Simulation summary

- MgAl₂Se₄ (R3̄m, No. 166): rev-vdW-DF2 frequency of the lowest Γ-point optical mode (negative values denote imaginary frequencies) 40.30 1/cm, directionally averaged lattice thermal conductivity κ_L at 300 K 9.094 W/m-K, κ_L perpendicular to c at 300 K 12.96 W/m-K, lattice thermal conductivity κ_L along c at 300 K 1.363 W/m-K, isotropic average of the lattice thermal conductivity tensor at 300 K in the absence of isotopic disorder 9.634 W/m-K
- 2H-ScCuO₂ (P6₃/mmc, No. 194), under uniaxial strain of -2% in the [11̄00] direction: r2SCAN+D3(BJ)-ATM frequency of the lowest Γ-point optical mode (negative values denote imaginary frequencies) 50.95 1/cm, average electronic part of the relative permittivity 5.553, orientationally averaged refractive index in the long-wavelength limit 2.357
- ZrTa₂TiB₄ (Pmm2, No. 25): PET-MAD-S 1.6 (machine-learned potential) frequency of the lowest Γ-point optical mode (negative values denote imaginary frequencies) 118.3 1/cm
- TaS (I4₁md, No. 109): HSE06 frequency of the lowest Γ-point optical mode (negative values denote imaginary frequencies) 115.8 1/cm
- TaW₆ (R3̄m, No. 166): HSE12s frequency of the lowest Γ-point optical mode (negative values denote imaginary frequencies) 146.5 1/cm
- Al₅AsSb₄ (R3m, No. 160): r2SCAN frequency of the lowest Γ-point optical mode (negative values denote imaginary frequencies) 40.93 1/cm, directionally averaged lattice thermal conductivity κ_L at 300 K 37.77 W/m-K, κ_L perpendicular to c at 300 K 42.20 W/m-K, isotropic average of the lattice thermal conductivity tensor at 300 K in the absence of isotopic disorder 38.81 W/m-K
- ScBi3Se6 (R3m): r2SCAN+D3(BJ) frequency of the lowest Γ-point optical mode (negative values denote imaginary frequencies) 16.17 1/cm
- In₂Al₃P₃As₂ (R3m, No. 160): PET-OMAD-S (machine-learned potential) frequency of the lowest Γ-point optical mode (negative values denote imaginary frequencies) 36.35 1/cm, directionally averaged lattice thermal conductivity κ_L at 300 K 17.13 W/m-K, κ_L perpendicular to c at 300 K 21.55 W/m-K, lattice thermal conductivity κ_L along c at 300 K 8.287 W/m-K, isotropic average of the lattice thermal conductivity tensor at 300 K in the absence of isotopic disorder 17.15 W/m-K
- Hf₃TiIr₄ (Imm2, No. 44), (100) plane strained biaxially by -1.5%: r2SCAN frequency of the lowest Γ-point optical mode (negative values denote imaginary frequencies) 54.67 1/cm
- C₄O₆ (P2₁/c, No. 14): r2SCAN+D3(BJ) frequency of the lowest Γ-point optical mode (negative values denote imaginary frequencies) -165.4 1/cm
- BeCd₃O₄ (I4̄2m, No. 121), lattice parameters set to BeZn₃O₄ values: r2SCAN frequency of the lowest Γ-point optical mode (negative values denote imaginary frequencies) -103.5 1/cm
- Fe₂CoPt₂Ni (P4mm, No. 99): MACE-MPA-0 (machine-learned potential) frequency of the lowest Γ-point optical mode (negative values denote imaginary frequencies) 68.02 1/cm
- SrAl₂S₄ (I422, No. 97), lattice parameters set to BaAl₂S₄ values: PET-OMat-S (machine-learned potential) frequency of the lowest Γ-point optical mode (negative values denote imaginary frequencies) 34.40 1/cm
- BaLaCu₄ (P6/mmm, No. 191): AM05 frequency of the lowest Γ-point optical mode (negative values denote imaginary frequencies) 64.94 1/cm
- SrCaZr2O6 (Imm2), on the lattice of SrCaTi2O6: PBEsol frequency of the lowest Γ-point optical mode (negative values denote imaginary frequencies) -109.4 1/cm
- LiNbPtZn (F4̄3m, No. 216): LDA frequency of the lowest Γ-point optical mode (negative values denote imaginary frequencies) 190.5 1/cm
- GaAl₃AsSb₃ (R3m, No. 160), under uniaxial strain of -1.5% in the [11̄00] direction: PBEsol frequency of the lowest Γ-point optical mode (negative values denote imaginary frequencies) 38.31 1/cm
- Ta₂RuCN₂ (Pm, No. 6): PET-OMAD-S (machine-learned potential) frequency of the lowest Γ-point optical mode (negative values denote imaginary frequencies) -96.87 1/cm
- HfNbAs (P4/nmm): PBEsol frequency of the lowest Γ-point optical mode (negative values denote imaginary frequencies) 79.33 1/cm
- WC-type ZrTe, (101̄0) plane strained biaxially by +1.6%: PET-OMat-S (machine-learned potential) frequency of the lowest Γ-point optical mode (negative values denote imaginary frequencies) 195.1 1/cm
- In₂Ga₃P₄Sb (R3m, No. 160), (0001) plane strained biaxially by -1.6%: r2SCAN frequency of the lowest Γ-point optical mode (negative values denote imaginary frequencies) 39.15 1/cm
- SnSiGe₂ (P3m1, No. 156), under uniaxial strain of +4.5% in the [11̄00] direction: r2SCAN frequency of the lowest Γ-point optical mode (negative values denote imaginary frequencies) 35.56 1/cm
- Cd₂Ga₂Sn₃ (P1̄, No. 2): PBEsol frequency of the lowest Γ-point optical mode (negative values denote imaginary frequencies) 32.55 1/cm
- Fe6AlGaSi4 (I4/mmm): PBEsol frequency of the lowest Γ-point optical mode (negative values denote imaginary frequencies) 139.1 1/cm
- TiTa₂C₂ (Immm, No. 71): PBEsol frequency of the lowest Γ-point optical mode (negative values denote imaginary frequencies) 163.0 1/cm
- La₃Y₃InGa₂Ge₃ (C2, No. 5), (001) plane strained biaxially by -3%: r2SCAN frequency of the lowest Γ-point optical mode (negative values denote imaginary frequencies) 67.98 1/cm
- Li₂GeSe₃ (Imm2, No. 44), (001) plane strained biaxially by +2%: LDA frequency of the lowest Γ-point optical mode (negative values denote imaginary frequencies) 40.96 1/cm
- Y2Fe4Si3Ge (Amm2), +2.4% biaxial strain in the (001) plane, other dimensions held: PBEsol frequency of the lowest Γ-point optical mode (negative values denote imaginary frequencies) 112.3 1/cm
- BaZn₃Al₄ (P4/mmm, No. 123): PBEsol frequency of the lowest Γ-point optical mode (negative values denote imaginary frequencies) 82.50 1/cm, ab-plane electron-phonon resistivity at 300 K 9.518 uOhm cm, 300 K lattice-scattering resistivity along c 34.71 uOhm cm, dimensionless electron–phonon coupling λ_el-ph 0.327, electron MFP at 300 K 12.67 nm
- InNbO₄ (P2₁/c, No. 14): r2SCAN frequency of the lowest Γ-point optical mode (negative values denote imaginary frequencies) -115.9 1/cm, average electronic part of the relative permittivity 5.262, orientationally averaged refractive index in the long-wavelength limit 2.294
- SnCl₃ (C2/m, No. 12), at 8 GPa: PET-OMAD-S+D3(BJ) (machine-learned potential) (remark: doubtful: the cells may differ in a second way, such as a distortion that only some of them made, so their differences needn't come from the stated change) frequency of the lowest Γ-point optical mode (negative values denote imaginary frequencies) -26.31 1/cm
- Ga₆Se₅S (P3m1, No. 156), under uniaxial strain of +2.4% in the [11̄00] direction: r2SCAN+D3(BJ) frequency of the lowest Γ-point optical mode (negative values denote imaginary frequencies) 15.20 1/cm